Simulation summary

DFT (r2SCAN) run on arsenopyrite-type RuSbTe finished: mass density = 8.69 g/cm3, energy of cohesion = 4.06 eV/atom; vs experiment: density 8.87 g/cm³ (arsenopyrite type, 298 K, X-ray density)
PBE+D3(BJ) run on NaLiNb2Br12 (Pc), sheet, 1 layer finished: energy of cleavage = 0.27 J/m^2
DFT (r2SCAN) run on Ta2NiB2H (P4/mbm) finished: mass density = 12.91 g/cm3, E_hull (compound itself excluded from the hull) = 62 meV per atom, energy of cohesion = 6.43 eV/atom, density of states at the Fermi energy = 0.28 per eV per atom
VASP (PBEsol with hybrid band edges) run on ZnTe containing 10^20.2 As atoms/cm³, grown at 700 °C and anion richness 0.1 (0 = anion-poor, 1 = anion-rich) finished: log10 of the p-type carrier density in 1/cm³ = 19.87, thermal ionisation energy of the acceptor = 0.0495 eV, log₁₀ of the charge carried by compensating defects in e per cm³ = 19.86, μ − μ_sat = 0.417 eV